Task: estimate the DFT (PBEsol) result for CdHg<sub>2</sub>Zn<sub>2</sub>Se<sub>5</sub> [R3m] (R3m configuration, 25% heteroatomic pairs).
Answer: E<sub>rel</sub> (reference: R3m ordering, 0% unlike pairs) -0.885 meV per atom